Simulation summary

Within LDA, Ba2Au3 (R-3m) is found to have a volume of the conventional unit cell (hexagonal axes) of 437.2 Å³ and a number of atoms in the cell of 15.
rhombohedral ZnS (R3m) was studied in r2SCAN, where its volume of the conventional unit cell (hexagonal axes) equals 2348 Å³, its number of formula units Z equals 60 and its volume per atom equals 19.57 Å³.
Within PBE+D3(BJ), hexagonal ordered W0.5Mo0.5Se2 (P-6m2) is found to have a volume of the conventional unit cell (6 atoms) of 118.4 Å³.
Within r2SCAN, cubic Rb2AuTlF6 (Fm-3m) is found to have a volume of the conventional unit cell (Z = 4) of 753.7 Å³ and a volume per atom of 18.84 Å³.
Within MS-B86bl, rhombohedral Sn3GeSi (R3m) is found to have a volume of the conventional unit cell (hexagonal axes) of 894.1 Å³, a number of formula units Z of 6 and a volume per atom of 29.80 Å³.
Within PW91, zinc-blende Si0.5Ge0.5 is found to have a volume of the conventional unit cell of 178.6 Å³ and a number of atoms in the cell of 8.
monoclinic (C6O2Cl4)(Cl2) (C2/c) was studied in r2SCAN+D4, where its volume of the conventional unit cell equals 1056 Å³ and its number of formula units Z equals 4.
rhombohedral CsErS2 (R-3m) was studied in SevenNet-0+D3(BJ) (machine-learned potential), where its volume of the conventional unit cell (hexagonal axes, Z = 3) equals 335.3 Å³ and its volume per atom equals 27.95 Å³.
Within RPBE, cubic Sb (Pm-3m) is found to have a volume of the conventional unit cell of 30.84 Å³ and a number of atoms in the cell of 1.
Within PBEsol, cubic TaPtAl (F-43m) is found to have a volume of the conventional unit cell (12 atoms) of 216.8 Å³.
Within PBEsol, KScHf2O6 (Amm2) is found to have a volume of the conventional unit cell of 270.8 Å³ and a number of formula units Z of 2.
Within r2SCAN, hexagonal LaRh3GaGe (P-6m2) is found to have a volume of the conventional unit cell (6 atoms) of 104.8 Å³.